According to r²SCAN+U, La₃CoO₆ [Cmc2₁, #36] has a bulk-to-shear modulus ratio of 2.63, a speed of sound (longitudinal) of 5.41 km s⁻¹, a shear sound velocity of 2.72 km s⁻¹, a mean acoustic wave velocity of 3.05 km s⁻¹, a Debye temperature θD of 362 K and a minimum lattice contribution to the thermal conductivity of 0.96 W/(m K). According to hybrid DFT (HSE06), an orthorhombic dicalcium germanide(101) slab (outermost layer CaGe, subsurface Ca, from the bulk band edges) has a surface IP of 3.20 eV. At the DFT (r2SCAN) level, sodium yttrium sulfide (NaYS₂) [R3̄m, #166] shows a bulk-to-shear modulus ratio of 1.48, a speed of sound (longitudinal) of 5.39 km s⁻¹, a shear sound velocity of 3.21 km s⁻¹, a mean acoustic wave velocity of 3.56 km s⁻¹, a Debye temperature θD of 374 K and a minimum lattice contribution to the thermal conductivity of 0.82 W/(m K). At the DFT (r2SCAN) level, SrNi5B2 [Immm] shows a Re εr at 633 nm wavelength of -6.1 and an Im(ε) at 633 nm of 23. According to DFT (r2SCAN), Sc₂Pt₅Al [Pbam, #55] has a Re εr at 633 nm wavelength of 7.7 and an Im(ε) at 633 nm of 33. At the HSE06 with spin–orbit coupling level, the Si₀.₆₅₆₂₅Ge₀.₂₁₈₇₅Sn₀.₁₂₅/Ge heterojunction, coherently strained to (110)-oriented Si₀.₅Ge₀.₅ shows a conduction band offset (Ge relative to Si₀.₆₅₆₂₅Ge₀.₂₁₈₇₅Sn₀.₁₂₅) of 0.294 eV, a valence band offset (Si₀.₆₅₆₂₅Ge₀.₂₁₈₇₅Sn₀.₁₂₅ relative to Ge) of -0.369 eV, a calculated energy gap of Si₀.₆₅₆₂₅Ge₀.₂₁₈₇₅Sn₀.₁₂₅ of 0.623 eV and a calculated energy gap of Ge of 0.548 eV. At the r²SCAN+U+rVV10 level, Cs2MnInCl6 [R-3m] shows a hole effective mass mh* in the (001) plane of 0.71 m₀. At the B3LYP level, BiTeI [P3m1] (remark: it relaxed far from the starting structure) shows a calculated VBM–CBM gap of 2.33 eV. As measured, it has an optical gap of 0.39 eV (295 K, absorption).